Computed values

Q: What does r2SCAN+rVV10 give for amorphous zirconium niobium oxide (Nb/(Zr+Nb) = 0.4) (remark: a learned potential made the glass; this method failed its lab check; its conductivities tend to be low)?
A: The AF thermal conductivity at 100 K is 0.463 W/mK, the AF thermal conductivity at 150 K is 0.656 W/mK, the AF thermal conductivity at 200 K is 0.794 W/mK, the AF thermal conductivity at 250 K is 0.892 W/mK, the AF thermal conductivity at 400 K is 1.05 W/mK and the AF thermal conductivity at 500 K is 1.10 W/mK.